MgPt3S8 in R-3m
functional: HSE06+D3(BJ)
cell volume (hexagonal axes): 644.9 Å³
number of atoms in the cell: 36
volume per atom: 17.91 Å³

tetragonal Ru<sub>3</sub>FeLa<sub>4</sub>As<sub>4</sub>O<sub>4</sub> in #111
functional: r²SCAN
unit cell volume (16 atoms): 290.6 Å³

rhombohedral Bi<sub>2</sub>Au<sub>3</sub>La<sub>3</sub>SbH<sub>3</sub> in #146
functional: HSEsol
volume of the conventional unit cell (hexagonal axes): 752.7 Å³
number of formula units Z: 3

monoclinic Th<sub>2</sub>Tl<sub>3</sub>NaTe<sub>6</sub> in #12
functional: r2SCAN+rVV10
cell volume V (24 atoms): 865.9 Å³

monoclinic Cu<sub>8</sub>RhNi in #10
functional: GGA-PBEsol
conventional cell volume (10 atoms): 114.8 Å³
volume per atom: 11.48 Å³

HfTiCo2W2 in Imm2
functional: r2SCAN+rVV10
volume of the unit cell (12 atoms): 180.1 Å³

1T-hafnium diselenide in #164
functional: rev-vdW-DF2
conventional cell volume (3 atoms): 74.46 Å³
volume per atom: 24.82 Å³

orthorhombic YAsS<sub>3</sub> in #36
functional: rev-vdW-DF2
volume of the conventional unit cell (Z = 4): 472.2 Å³

orthorhombic ZnPb<sub>2</sub>O<sub>5</sub> in #63
functional: HSE
volume of the conventional unit cell (Z = 4): 462.4 Å³

gray tin (tin)
functional: GGA-PBEsol
unit cell volume: 279.1 Å³
number of atoms in the cell: 8

Zr3IrPt2Zn3 in P-62m
functional: r²SCAN
unit cell volume (9 atoms): 154.5 Å³

K6SnBr8 in R-3
functional: r2SCAN+rVV10
unit-cell volume (hexagonal axes, 45 atoms): 1543 Å³